First-principles data

formula & space group & method & free-carrier plasma frequency [eV] & v$_F$,rms [×10⁵ m/s] & ρ$_0$ × λ [×10⁻¹⁶ Ω m²] & minimum plasma energy ħω_p [eV] & Drude plasma energy (maximum over directions) [eV] & ρλ along the most favorable axis [×10⁻¹⁶ Ω m²] \\
\hline
Ti$_4$GaP & P4/mcc, #124 & r²SCAN & 2.89 & 3.26 & 21.2 & 2.27 & 3.84 & 13.0 \\